Calculated properties

Formula & Symmetry & Case & Theory & Remark & E_form (EF at midgap) [eV] \\
\hline
Mg₂OSe & Pmmn & native Mg interstitial (Mgᵢ), in the growth that favours it most & r²SCAN with HSE06 band edges & - & 2.46 \\
BaGaAlTe₄ & P4/nbm & missing Te atom (VTe), in the growth that favours it most & r²SCAN+rVV10 with HSE06 band edges & further charges may be stable & 1.91 \\
Ca₃SiO & Imma & missing Si atom (VSi), in the growth that favours it most & r²SCAN with HSE06 band edges & further charges may be stable & 1.20 \\
YCuOSe & P4/nmm & substitutional Mg impurity at the Y site (MgY), in the growth that favours it most & r²SCAN with HSE06 band edges & - & 0.30 \\